Computed values

* orthorhombic RbNaSe3 (space group Cmc21): r2SCAN+rVV10 zz component of the Rb electric-field-gradient tensor in its principal axis system -3.46 ×10²¹ V/m², electric field gradient asymmetry η at the rubidium nucleus 0.69, Rb NQCC (absolute value) 11.2 MHz, highest NQR transition frequency for Rb 6.02 MHz, zz component of the Na electric-field-gradient tensor in its principal axis system 0.27 ×10²¹ V/m², electric field gradient asymmetry η at the sodium nucleus 0.47
* Pd2Pt4Ag (space group C2/m): DFT-r2SCAN zz component of the Pd electric-field-gradient tensor in its principal axis system 1.20 ×10²¹ V/m², electric field gradient asymmetry η at the palladium nucleus 0.03, Pd NQCC (absolute value) 19.2 MHz, highest NQR transition frequency for Pd 5.75 MHz, zz component of the Ag electric-field-gradient tensor in its principal axis system 1.46 ×10²¹ V/m²
* rhombohedral Rb2KCrI6 (space group R-3): r2SCAN+U+rVV10 zz component of the Rb electric-field-gradient tensor in its principal axis system 1.77 ×10²¹ V/m², electric field gradient asymmetry η at the rubidium nucleus 0.00, Rb NQCC (absolute value) 5.70 MHz, highest NQR transition frequency for Rb 2.85 MHz, zz component of the K electric-field-gradient tensor in its principal axis system 0.73 ×10²¹ V/m², electric field gradient asymmetry η at the potassium nucleus 0.00
* trigonal AgMnCrCl6 (space group P-31c): r2SCAN+U zz component of the Cr electric-field-gradient tensor in its principal axis system 0.018 ×10²¹ V/m², electric field gradient asymmetry η at the chromium nucleus 0.00, Cr NQCC (absolute value) 0.065 MHz, highest NQR transition frequency for Cr 0.033 MHz, zz component of the Cl electric-field-gradient tensor in its principal axis system -11.4 ×10²¹ V/m², electric field gradient asymmetry η at the chlorine nucleus 0.86
* tetragonal VFe2Ir (space group P4/mmm): DFT-r2SCAN zz component of the V electric-field-gradient tensor in its principal axis system 1.19 ×10²¹ V/m², electric field gradient asymmetry η at the vanadium nucleus 0.00, V NQCC (absolute value) 1.50 MHz, highest NQR transition frequency for V 0.322 MHz, zz component of the Fe electric-field-gradient tensor in its principal axis system 0.72 ×10²¹ V/m²
* tetragonal Zr5Co2Ir (space group I4/mcm): DFT-r2SCAN zz component of the Co electric-field-gradient tensor in its principal axis system 5.04 ×10²¹ V/m², electric field gradient asymmetry η at the cobalt nucleus 0.17, Co NQCC (absolute value) 51.2 MHz, highest NQR transition frequency for Co 10.9 MHz
* tetragonal CaNiP2 (space group I-4m2): DFT-r2SCAN zz component of the Ca electric-field-gradient tensor in its principal axis system 0.10 ×10²¹ V/m², electric field gradient asymmetry η at the calcium nucleus 0.00, Ca NQCC (absolute value) 0.095 MHz, highest NQR transition frequency for Ca 0.020 MHz, zz component of the Ni electric-field-gradient tensor in its principal axis system 0.69 ×10²¹ V/m², electric field gradient asymmetry η at the nickel nucleus 0.00
* WCrP2 (space group Pmc21): DFT-r2SCAN zz component of the W electric-field-gradient tensor in its principal axis system 18.7 ×10²¹ V/m², electric field gradient asymmetry η at the tungsten nucleus 0.32, zz component of the Cr electric-field-gradient tensor in its principal axis system -2.69 ×10²¹ V/m², electric field gradient asymmetry η at the chromium nucleus 0.91, Cr NQCC (absolute value) 9.76 MHz, highest NQR transition frequency for Cr 5.52 MHz
* BaNiO2 (space group Cmcm): r2SCAN+U zz component of the Ba electric-field-gradient tensor in its principal axis system -16.6 ×10²¹ V/m², electric field gradient asymmetry η at the barium nucleus 0.57, Ba NQCC (absolute value) 94.5 MHz, highest NQR transition frequency for Ba 49.7 MHz, zz component of the Ni electric-field-gradient tensor in its principal axis system -19.1 ×10²¹ V/m², electric field gradient asymmetry η at the nickel nucleus 0.15
* triclinic CsTa2(P3O10)(PO4)2 (space group P-1): DFT-r2SCAN zz component of the Cs electric-field-gradient tensor in its principal axis system 9.51 ×10²¹ V/m², electric field gradient asymmetry η at the cesium nucleus 0.41, Cs NQCC (absolute value) 0.788 MHz, highest NQR transition frequency for Cs 0.166 MHz
* La2ZrAu3Al4 (space group P-4m2): DFT-r2SCAN zz component of the La electric-field-gradient tensor in its principal axis system -7.94 ×10²¹ V/m², electric field gradient asymmetry η at the lanthanum nucleus 0.99, La NQCC (absolute value) 39.5 MHz, highest NQR transition frequency for La 7.58 MHz, zz component of the Zr electric-field-gradient tensor in its principal axis system -1.54 ×10²¹ V/m², electric field gradient asymmetry η at the zirconium nucleus 0.00
* orthorhombic La4NiSi3 (space group Pmm2): DFT-r2SCAN zz component of the Ni electric-field-gradient tensor in its principal axis system -4.95 ×10²¹ V/m², electric field gradient asymmetry η at the nickel nucleus 0.48, Ni NQCC (absolute value) 19.4 MHz, highest NQR transition frequency for Ni 10.1 MHz
* descloizite (lead zinc vanadate hydroxide): DFT-r2SCAN zz component of the Pb electric-field-gradient tensor in its principal axis system 13.6 ×10²¹ V/m², electric field gradient asymmetry η at the lead nucleus 0.90, zz component of the Zn electric-field-gradient tensor in its principal axis system -7.98 ×10²¹ V/m², electric field gradient asymmetry η at the zinc nucleus 0.27, Zn NQCC (absolute value) 23.6 MHz, highest NQR transition frequency for Zn 6.97 MHz
* tetragonal La9YSn2 (space group P4/mmm): DFT-r2SCAN zz component of the Sn electric-field-gradient tensor in its principal axis system 2.03 ×10²¹ V/m², electric field gradient asymmetry η at the tin nucleus 0.00
* orthorhombic Sc3AgS (space group Pnma): DFT-r2SCAN zz component of the Ag electric-field-gradient tensor in its principal axis system 8.81 ×10²¹ V/m², electric field gradient asymmetry η at the silver nucleus 0.57, zz component of the S electric-field-gradient tensor in its principal axis system 0.50 ×10²¹ V/m², electric field gradient asymmetry η at the sulfur nucleus 0.71, S NQCC (absolute value) 0.834 MHz, highest NQR transition frequency for S 0.450 MHz
* orthorhombic La2ScSi2 (space group Immm): DFT-r2SCAN zz component of the La electric-field-gradient tensor in its principal axis system -5.35 ×10²¹ V/m², electric field gradient asymmetry η at the lanthanum nucleus 0.25, La NQCC (absolute value) 26.7 MHz, highest NQR transition frequency for La 5.68 MHz, zz component of the Sc electric-field-gradient tensor in its principal axis system 3.81 ×10²¹ V/m², electric field gradient asymmetry η at the scandium nucleus 0.50